{"compound": "Ba2AuAl4Ge3", "space_group": "P-4m2", "method": "r2SCAN", "Ba-5d N(EF) per eV per Ba atom": 0.28, "Au-5d N(EF) per eV per Au atom": 0.046, "Al-3p N(EF) per eV per Al atom": 0.21, "Ge-4s N(EF) per eV per Ge atom": 0.046, "Ge-4p N(EF) per eV per Ge atom": 0.11}
{"compound": "lead molybdenum selenide PbMo6Se8", "space_group": "R-3", "method": "r2SCAN", "Pb-6s N(EF) per eV per Pb atom": 0.008, "Pb-6p N(EF) per eV per Pb atom": 0.20, "Mo-4d N(EF) per eV per Mo atom": 0.73, "Se-4p N(EF) per eV per Se atom": 0.28}
{"compound": "LaZn2Al4 intermetallic", "space_group": "Cmmm", "method": "r2SCAN", "La-5d N(EF) per eV per La atom": 0.59, "La-4f N(EF) per eV per La atom": 0.12, "Zn-3d N(EF) per eV per Zn atom": 0.012, "Al-3p N(EF) per eV per Al atom": 0.23}
{"compound": "Fe4Rh5Pt intermetallic", "space_group": "P4/mmm", "method": "r2SCAN", "Fe-3d N(EF) per eV per Fe atom": 0.64, "Rh-4d N(EF) per eV per Rh atom": 0.31, "Pt-5d N(EF) per eV per Pt atom": 0.60}
{"compound": "Cu2AuSiSe4", "space_group": "I-42m", "method": "r2SCAN", "Cu-3d N(EF) per eV per Cu atom": 0.81, "Au-5d N(EF) per eV per Au atom": 0.73, "Si-3p N(EF) per eV per Si atom": 0.064, "Se-4p N(EF) per eV per Se atom": 0.88}
{"compound": "Sc4CuAl12 intermetallic", "space_group": "Im-3m", "method": "r2SCAN", "Sc-3d N(EF) per eV per Sc atom": 0.62, "Cu-3d N(EF) per eV per Cu atom": 0.076, "Al-3p N(EF) per eV per Al atom": 0.18}
{"compound": "Ag6InGa12 intermetallic", "space_group": "R-3m", "method": "r2SCAN", "Ag-4d N(EF) per eV per Ag atom": 0.068, "In-5s N(EF) per eV per In atom": 0.039, "In-5p N(EF) per eV per In atom": 0.29, "Ga-4s N(EF) per eV per Ga atom": 0.10, "Ga-4p N(EF) per eV per Ga atom": 0.30}
{"compound": "FePt3Cu", "space_group": "C2/c", "method": "r2SCAN", "Fe-3d N(EF) per eV per Fe atom": 0.77, "Pt-5d N(EF) per eV per Pt atom": 0.52, "Cu-3d N(EF) per eV per Cu atom": 0.21}
{"compound": "RhPd6Cu", "space_group": "P4/mmm", "method": "r2SCAN", "Rh-4d N(EF) per eV per Rh atom": 1.37, "Pd-4d N(EF) per eV per Pd atom": 0.91, "Cu-3d N(EF) per eV per Cu atom": 0.26}
{"compound": "TiRh4Ga3", "space_group": "P4/mmm", "method": "r2SCAN", "Ti-3d N(EF) per eV per Ti atom": 0.56, "Rh-4d N(EF) per eV per Rh atom": 0.44, "Ga-4s N(EF) per eV per Ga atom": 0.037, "Ga-4p N(EF) per eV per Ga atom": 0.21}
{"compound": "Y2HfRh5Ga2 intermetallic", "space_group": "P4/mbm", "method": "r2SCAN", "Y-4d N(EF) per eV per Y atom": 0.26, "Hf-5d N(EF) per eV per Hf atom": 0.34, "Rh-4d N(EF) per eV per Rh atom": 0.28, "Ga-4s N(EF) per eV per Ga atom": 0.047, "Ga-4p N(EF) per eV per Ga atom": 0.20}
{"compound": "NiInTe2", "space_group": "I-42d", "method": "r2SCAN+rVV10", "Ni-3d N(EF) per eV per Ni atom": 1.15, "In-5s N(EF) per eV per In atom": 0.032, "In-5p N(EF) per eV per In atom": 0.13, "Te-5s N(EF) per eV per Te atom": 0.023, "Te-5p N(EF) per eV per Te atom": 0.33}